Computed values

amorphous In$_{0.1429}$Ga$_{0.1429}$Zn$_{0.1429}$O$_{0.5714}$, platinum dopant on an indium site (PtIn), avg. over sites | HSE06 hybrid DFT (remark: this method missed its lab check; a learned potential made the glass; often inside a band) | vertical charge transition level above the VBM, charge 0 to -1: 3.45 eV | vertical transition level (0 → -1), depth below the conduction band minimum: -0.73 eV
InO(OH) (Pmn21), at 300 K | r2SCAN meta-GGA | phononic part of the thermal conductivity: 17 W/(m K) | isotope-pure lattice thermal conductivity (LTC): 17 W/(m K) | lattice thermal conductivity at a grain size of 100 nm: 9.7 W/(m K) | lattice thermal diffusivity: 6.7 mm²/s | volumetric heat capacity at constant volume: 2.56 MJ/(m³ K) | anharmonic linewidth/frequency (heat-capacity-weighted, %): 1.3